{"formula": "L12 Pt3Sn", "sg": "Pm-3m", "case": "+1% biaxial strain in the (001) plane", "xc": "r2SCAN+SOC", "average DOS within approximately ±0.2 eV of the Fermi level [states/eV per atom]": 0.286, "average Fermi velocity [10⁵ m/s]": 2.743, "E_strained − E_unstrained [meV per atom]": 2.436, "average in-plane stress (σxx + σyy)/2 (tensile > 0) [GPa]": 2.324}
{"formula": "alpha-titanium", "sg": "P63/mmc, No. 194", "xc": "r2SCAN meta-GGA", "remark": "without LO-TO splitting", "top zone-centre optical mode [cm^-1]": 168}
{"formula": "PbHfO3", "sg": "Pnma", "xc": "r2SCAN+rVV10", "mass density [g/cm3]": 9.85, "atomization energy per atom [eV per atom]": 6.38}
{"formula": "LaCuO3", "sg": "Pm-3m, No. 221", "xc": "GGA-PBE", "mass density [g/cm3]": 7.15, "energy relative to competing phases [meV per atom]": 68, "atomization energy per atom [eV per atom]": 5.38, "Fermi-level density of states [per eV per atom]": 0.23}
{"formula": "VW", "sg": "P4/nmm", "case": "(102) surface", "xc": "GGA-PBE", "surface energy per unit area [J/m2]": 2.90}
{"formula": "NbV2C3", "sg": "Immm", "xc": "GGA-PBE", "average DOS within approximately ±0.4 eV of the Fermi level [states/eV per atom]": 0.563, "E_mix (ref. NbC and VC, both Fm-3m) [meV per atom]": 58.49}
{"formula": "SrNiSi3", "sg": "I4mm, No. 107", "xc": "r2SCAN meta-GGA", "fraction of incident solar radiation absorbed by a flat surface [%]": 42, "plasmonic FOM (−Re ε/Im ε) at 300 nm": 0.22, "optical reflectance for 300 nm light [%]": 48, "T_vis (daylight, 10 nm thick film) [%]": 26, "difference in reflectivity between polarization directions at a wavelength of 300 nm [points]": 10, "ωp,mid/ωp,max (principal values)": 1}
{"formula": "titanium nitride", "case": "+0.5% isotropic strain within the (110) plane", "xc": "GGA-PBEsol", "electron-phonon coupling parameter": 0.685, "electron MFP at 300 K [nm]": 4.199}
{"formula": "TiAgCuRu", "sg": "P4mm, No. 99", "xc": "GGA-PBEsol", "computed VBM–CBM gap [eV]": 0.00}
{"formula": "TiBe3", "sg": "R-3m", "xc": "r2SCAN meta-GGA", "computed VBM–CBM gap [eV]": 0.00}
{"formula": "cubic Laves phase ZrV2", "xc": "GGA-PBEsol", "minimum optical phonon frequency ω_min at the Γ point (imaginary modes negative) [cm^-1]": 127.7}
{"formula": "FeVF6", "sg": "R-3", "xc": "HSE06 hybrid DFT", "net magnetic moment μ [μB per atom]": 0.38}
{"formula": "MoAsF", "sg": "R3m, No. 160", "case": "sheet, 2L", "xc": "PBE+D3(BJ)", "energy of cleavage [J/m2]": 0.47}
{"formula": "orthorhombic perovskite zinc metagermanate", "xc": "r2SCAN meta-GGA", "volume [Å^3/atom]": 9.3}
{"formula": "Ni6SiSe4", "sg": "I4/mmm", "xc": "r2SCAN+rVV10", "computed VBM–CBM gap [eV]": 0.00}
{"formula": "MoZn3", "sg": "Pm-3m, No. 221", "xc": "r2SCAN, from the optical spectrum", "Drude plasma frequency [eV]": 4.02}